First-principles data

Crystal	Symmetry	System	Functional	Remark	Result
orthorhombic BaSm2ZnO5 (barium samarium zinc oxide)	Pnma	-	HSE06+D3	4f levels left out	calculated minimum vertical gap between the valence and conduction bands 4.59 eV
MgZn7O8	P3m1	interstitial Mg	DFT-HSE06	further charges may be stable	(+/2+) double donor level above the valence band 2.64 eV; (+/2+) double donor level below the conduction band 0.18 eV; (0/+) donor level above the valence band 2.77 eV; (0/+) donor level below the conduction band 0.04 eV
monoclinic NdI3O9	P21/c	-	DFT-r2SCAN	-	bulk modulus K 37 GPa
monoclinic Tl2PuSe3 (thallium plutonium selenide)	C2/m	-	DFT-HSE06	-	calculated minimum vertical gap between the valence and conduction bands 0.41 eV
LaCoIn2	Cmcm	-	DFT-r2SCAN	-	electronic DOS at the Fermi energy 0.36 per eV per atom
monoclinic Sr3Fe2WO9 (strontium iron tungsten oxide)	C2/m	(001) face, top layer half a layer of Fe2O2, then O, from the bulk band edges	r²SCAN+U	-	surface EA 3.16 eV
HfZrO4	Pc	Sr on Hf's site next to Sr on Hf's site, an ordered alloy	PBE0	-	pair binding energy (positive = bound) for Sr_Hf^{2-} + Sr_Hf^{0} → (Sr_Hf–Sr_Hf)^{2-} 0.28 eV
rhombohedral Bi2ZnPdO6 (bismuth zinc palladium oxide)	R3	-	DFT-r2SCAN	-	15 component of the elastic stiffness tensor in Voigt notation 7.8 GPa
rhombohedral intermetallic SrAu2Cu	R-3m	-	SevenNet-l3i5 (machine-learned potential)	-	modulus of rigidity (Hill average) 20.92 GPa; VRH Young's modulus 56.37 GPa; c11 103.6 GPa; c12 53.87 GPa; c13 43.09 GPa; c33 76.44 GPa
Cu2CoSiS4	Pmn21	-	DFT-r2SCAN	-	formation energy -0.56 eV atom⁻¹
C40 CrSi2	P6222	Cr vacancy, in the growth that favours it most	r²SCAN with HSE06 band edges	-	defect formation enthalpy with the Fermi energy at midgap 2.15 eV
NiAs-type NbS	-	under 2.5 GPa	DFT (LDA)	-	N(E) within ~0.2 eV of EF 0.631 states/eV per atom; mean carrier speed at the Fermi energy 5.345 10⁵ m/s
rhombohedral SbLaO3	R3m	-	DFT-HSE06	-	maximum zone-centre phonon frequency ω_max of the modelled cell 715.7 cm-1
ferroelectric orthorhombic HfO2	-	Si_Hf-Ta_Hf	DFT-r2SCAN	some electrons of Si_Hf–Ta_Hf(-6) may be the host's own; Si_Hf–Ta_Hf(-6) may not be converged; some electrons of Si_Hf–Ta_Hf(-7) may be the host's own; Si_Hf–Ta_Hf(-7) may not be converged; the host may rearrange around Si_Hf–Ta_Hf(-6)	(7-/6-) transition level above the valence band 5.00 eV
ZrGe2O6	C2/c	(100) surface, ending in O over Ge, O and O	DFT-r2SCAN	-	ESS − EV (filled surface states) 0.20 eV; scalar surface stress ½ Tr f (positive if tensile) -0.6 N/m
orthorhombic Lu2TeS2	Immm	temperature: 300	Boltzmann equation in PET-MAD, on a structure that the potential relaxed and DFT didn't	-	average lattice thermal conductivity at 300 K from the Boltzmann transport equation with a machine-learned potential 3.90 W/(m·K); lattice thermal conductivity (LTC) along the highest-LTC direction, MLFF-based BTE, 300 K 5.67 W/(m·K); MLIP-BTE phonon thermal conductivity at 300 K, minimised over all directions 2.08 W/(m·K); κL anisotropy (max/min) at 300 K from the phonon BTE with an ML potential 2.72; direction-averaged LTC in the isotopically pure limit at 300 K (MLP-based phonon BTE) 3.94 W/(m·K); MLIP-BTE average phonon linewidth normalized by frequency at 300 K 2.75 %
rhombohedral Bi2Te2S(0001)/rhombohedral KSmS2(0001)	-	-	r²SCAN+rVV10	-	work of separation 0.230 J m⁻²; closest atomic contact across the interface 3.64 Å; dipole-induced potential shift at the interface 1.47 eV
ZrNiSi3	Cmmm	-	DFT-r2SCAN	-	44 component of the elastic stiffness tensor in Voigt notation 107 GPa; 55 component of the elastic stiffness tensor in Voigt notation 80.9 GPa; 66 component of the elastic stiffness tensor in Voigt notation 112 GPa
Ag$_2$In$_2$Se$_3$S	C2	Pr at the Ag position, defect formation energy minimized over growth conditions	r²SCAN+rVV10 with HSE06 band edges	further charges may be stable	defect formation enthalpy with the Fermi energy at midgap 2.00 eV
TaWS4	Pm	-	r²SCAN+rVV10	metallic, and in good metals electrons carry most of the heat	bulk modulus divided by modulus of rigidity 1.50; longitudinal acoustic velocity 3.90 km s⁻¹; shear wave velocity 2.31 km s⁻¹; vm 2.56 km s⁻¹; Debye temperature 288 K; κL,min 0.67 W/(m·K)
SrSiN2	Cmce	-	DFT-r2SCAN	-	mh* (harmonic average over directions) 0.865 m0
La2MnScS5	Cmc21	-	DFT-r2SCAN	-	electronic DOS at the Fermi energy 0.44 per eV per atom
monoclinic AlZr2Se6 (aluminum zirconium selenide)	P21/m	-	r²SCAN+rVV10	-	ρ 5.08 g/cm^3; ΔE vs. competing phases 28 meV/atom; crystal binding energy relative to isolated atoms 4.86 eV atom⁻¹
FeInO3	Pnma	-	r²SCAN+U	-	electron band mass 0.32 m0
orthorhombic TiFeP (titanium iron phosphide)	Pnma	(001) face, top layer Ti, then P	DFT-r2SCAN	-	scalar surface stress ½ Tr f (positive if tensile) 1.6 N/m
orthorhombic TiHf2Zr3Ge2P	Ama2	-	DFT-PBEsol	-	N(E) within ~0.4 eV of EF 0.455 states/eV per atom; total energy with respect to the Amm2 configuration with 67% unlike-atom pairs 3.780 meV/atom
hexagonal Cu3FeRh4O9 (copper iron rhodium oxide)	P-6m2	-	r²SCAN+U	-	ρ 6.77 g/cm^3
cubic ordered Mg0.25Hg0.75Se	P-43m	-	r²SCAN+rVV10	-	electron band mass 0.05 m0
cubic AcGaO3 (actinium gallium oxide)	Pm-3m	-	DFT-HSE06	-	calculated minimum vertical gap between the valence and conduction bands 5.13 eV; ρ 9.40 g/cm^3; ΔE vs. competing phases -5 meV/atom
orthorhombic BaVN3 (barium vanadium nitride)	Cmcm	under 8 GPa	PBEsol+DMFT	-	largest persistent d-electron local moment in the paramagnet 0.000 μ_B; largest unscreened (instantaneous) d-shell local moment 1.626 μ_B
cubic NiFe2S4 (nickel iron sulfide)	Fd-3m	-	DFT-r2SCAN	-	average Bader volume of Ni 12.2 Å3; average Bader volume of Fe 9.1 Å3; average Bader volume of S 18.5 Å3
monoclinic SrLa2WO7 (strontium lanthanum tungsten oxide)	P21/c	-	DFT-HSE06	-	calculated minimum vertical gap between the valence and conduction bands 4.57 eV; calculated Eg^SOC 4.45 eV; calculated minimum direct band gap with spin-orbit coupling 4.51 eV